Calculated properties

formula & space group & case & theory & result \\
\hline
CaCdPb & P$\bar{6}$2m, No. 189 & electron carriers & HSE06 with spin–orbit coupling & maximum PF/τ at room temperature 9.0 ×10¹⁰ W/(m K² s); maximum PF/τ at 600 K 24 ×10¹⁰ W/(m K² s); maximum PF/τ at 900 K 34 ×10¹⁰ W/(m K² s) \\
Li$_{6}$MgAl$_{2}$ & Pnnm, No. 58 & - & DFT-r2SCAN & E$_{form}$ -0.08 eV/atom \\